First-principles data

Task: estimate the DFT-LDA result for G-phase Hf6Pd16Si7.
Answer: unit-cell volume (Z = 4) 1710 Å³

Q: What does DFT (PBEsol) give for Ge5SSe3Te (No. 160)?
A: The unit-cell volume (hexagonal axes, 30 atoms) is 665.9 Å³.

Task: estimate the HSE06 hybrid DFT result for La2NiSi3 (No. 25).
Answer: unit-cell volume 124.8 Å³, number of atoms in the cell 6 and volume per atom 20.80 Å³

Q: What does DFT (PBEsol) give for Co2PdCuO (No. 123)?
A: The unit-cell volume is 57.19 Å³ and the number of atoms in the cell is 5.

Q: What does SCAN+rVV10 give for Ca3BSbO3 (No. 194)?
A: The unit-cell volume (Z = 2) is 290.3 Å³.

Q: What does GFN1-xTB (tight binding) give for Rh (No. 225)?
A: The unit-cell volume is 56.95 Å³ and the number of atoms in the cell is 4.

Q: What does DFT (PBEsol) give for MgGeSe3 (No. 148)?
A: The unit-cell volume (hexagonal axes, 30 atoms) is 667.4 Å³.

Task: estimate the r2SCAN meta-GGA result for Rb2NiAs2 (Cmcm).
Answer: unit-cell volume (Z = 4) 615.6 Å³ and volume per atom 30.78 Å³

Task: estimate the DFT (PBEsol) result for NbSbP2O10 (No. 99).
Answer: unit-cell volume (Z = 1) 164.1 Å³

Q: What does DFT (PBE) give for CrAs2P2 (No. 14)?
A: The unit-cell volume is 176.5 Å³, the number of atoms in the cell is 10 and the volume per atom is 17.65 Å³.

Q: What does r2SCAN meta-GGA give for BeGa2SiAs4 (No. 121)?
A: The unit-cell volume (16 atoms) is 332.5 Å³ and the volume per atom is 20.78 Å³.

Q: What does AM05 give for NiAl3 (R-3m)?
A: The unit-cell volume (hexagonal axes) is 169.4 Å³ and the number of atoms in the cell is 12.

Q: What does DFT (PBEsol) give for Mn2Ti3O8 (C2/m) (remark: not the ground state)?
A: The unit-cell volume is 285.6 Å³ and the number of atoms in the cell is 26.

Task: estimate the rev-vdW-DF2 result for ScSb3S2Se2Te2 (No. 8).
Answer: unit-cell volume 555.9 Å³ and number of atoms in the cell 20

Q: What does r2SCAN+U give for Ni3Fe3O8 (R-3m)?
A: The unit-cell volume (hexagonal axes, Z = 3) is 430.1 Å³.

Task: estimate the GFN1-xTB (tight binding) result for Ge2C (No. 141).
Answer: unit-cell volume 197.7 Å³, number of atoms in the cell 12 and volume per atom 16.47 Å³